DFT results

formula & space group & theory & result \\
\hline
Co$_{2}$Pt$_{2}$Cu$_{3}$ & I4mm, #107 & PET-OMat-S (machine-learned potential) & unit-cell volume (14 atoms) 179.1 Å³ \\
In$_{3}$AlN$_{4}$ & P3m1, #156 & DFT-PBEsol & unit-cell volume 113.7 Å³; number of atoms in the cell 8 \\
CuBeGaSe3 & Cc & r2SCAN+rVV10 & unit-cell volume 478.1 Å³; number of atoms in the cell 24; volume per atom 19.92 Å³ \\
Nb$_{4}$AsP$_{3}$ & Fdd2, #43 & DFT-PBE & unit-cell volume 1058 Å³; number of formula units Z 8 \\
Lu$_{3}$ScS$_{4}$ & Pm-3m, #221 & DFT-r2SCAN & unit-cell volume (8 atoms) 151.4 Å³ \\
TlO & I4/mmm, #139 & DFT-r2SCAN & unit-cell volume (Z = 4) 162.2 Å³ \\
Hf6O11F2 & P-1 & DFT-r2SCAN & unit-cell volume 436.2 Å³; number of atoms in the cell 38; volume per atom 11.48 Å³ \\
SrN$_{2}$ & I4/mmm, #139 & r2SCAN+rVV10 & unit-cell volume (6 atoms) 91.14 Å³; volume per atom 15.19 Å³ \\
NbMo5Ir2 & P-4m2 & MACE-MPA-0 (machine-learned potential) & unit-cell volume (Z = 1) 124.7 Å³; volume per atom 15.59 Å³ \\
Sc$_{3}$Al$_{2}$N$_{5}$ & I4/mmm, #139 & DFT (LDA) & unit-cell volume 199.4 Å³; number of formula units Z 2; volume per atom 9.969 Å³ \\
TiSb$_{2}$ & I4/mcm, #140 & r2SCAN+rVV10 & unit-cell volume 257.0 Å³; number of formula units Z 4 \\
BaIn$_{2}$ & Imma, #74 & DFT-r2SCAN & unit-cell volume (Z = 4) 391.4 Å³; volume per atom 32.62 Å³ \\
PbSnTeSe & P2$_{1}$/m, #11 & DFT-r2SCAN & unit-cell volume (8 atoms) 247.5 Å³ \\
CoCO$_{3}$ & R-3c, #167 & DFT (LDA) & unit-cell volume (hexagonal axes, Z = 6) 252.3 Å³ \\
Pd$_{2}$GeIn & C222, #21 & DFT-PBEsol & unit-cell volume (Z = 2) 135.7 Å³ \\
Mn$_{2}$Fe$_{2}$Co & P4/nmm, #129 & DFT-r2SCAN & unit-cell volume (Z = 2) 121.8 Å³; volume per atom 12.18 Å³ \\
Mn$_{2}$PbP$_{2}$ & P6$_{3}$/mmc, #194 & rev-vdW-DF2 & unit-cell volume (Z = 2) 164.2 Å³ \\
Cu3SiO3 & P21 & DFT-r2SCAN & unit-cell volume (70 atoms) 865.2 Å³ \\
Mg4PtSi2 & R-3m & PET-MAD-S 1.6 (machine-learned potential) & unit-cell volume (hexagonal axes) 423.4 Å³; number of formula units Z 3; volume per atom 20.16 Å³ \\
Cd$_{2}$SPo & I-42d, #122 & DFT-PBEsol & unit-cell volume (16 atoms) 485.3 Å³ \\
Co$_{6}$ZnGeC$_{2}$ & P4/mmm, #123 & DFT (LDA) & unit-cell volume 97.46 Å³; number of atoms in the cell 10 \\
Sr2Al2Se5 & C2/c & DFT-r2SCAN & unit-cell volume 1012 Å³; number of formula units Z 4 \\
K$_{4}$SiO$_{4}$ & P-42$_{1}$c, #114 & DFT-r2SCAN & unit-cell volume 308.9 Å³; number of formula units Z 2 \\
Pb$_{5}$S$_{2}$SeTe$_{2}$ & I4mm, #107 & PET-MAD-S 1.6 (machine-learned potential) & unit-cell volume (20 atoms) 625.8 Å³ \\
AlGa$_{5}$Si$_{6}$P$_{6}$ & Cm, #8 & DFT-r2SCAN & unit-cell volume (36 atoms) 729.2 Å³ \\
MgGeO$_{3}$ & C2/m, #12 & MACE-MPA-0 (machine-learned potential) & unit-cell volume 209.5 Å³; number of atoms in the cell 20; volume per atom 10.47 Å³ \\
Ba$_{2}$ZnH$_{6}$ & P-3m1, #164 & SevenNet-0 (machine-learned potential) & unit-cell volume (9 atoms) 125.7 Å³ \\
HfTiGaSi$_{2}$ & Cm, #8 & DFT-r2SCAN & unit-cell volume (Z = 2) 158.8 Å³; volume per atom 15.88 Å³ \\
zinc-blende GaAs & F-43m & PET-OMAD-S (machine-learned potential) & unit-cell volume 181.7 Å³; number of atoms in the cell 8 \\
Rb2PtF6 & P-3m1 & r2SCAN+rVV10 & unit-cell volume 140.9 Å³; number of formula units Z 1 \\
SrPtSe$_{2}$ & P2$_{1}$/m, #11 & DFT-r2SCAN & unit-cell volume (8 atoms) 214.4 Å³ \\
CeCr$_{2}$B$_{6}$ & Immm, #71 & DFT-r2SCAN & unit-cell volume (18 atoms) 165.6 Å³; volume per atom 9.200 Å³ \\